Simulation summary

* Sn4As6P (Cc): DFT-HSE06 calculated E_gap with SO coupling 0.00 eV
* AuCuRb₂S₂ (C2/m): r²SCAN+rVV10 ratio of bulk modulus to shear modulus 2.53, longitudinal wave speed c_L 2.66 km/s, transverse wave speed c_T 1.35 km/s, v_m 1.52 km/s, Debye temp. 144 K, amorphous limit of the lattice thermal conductivity 0.30 W m-1 K-1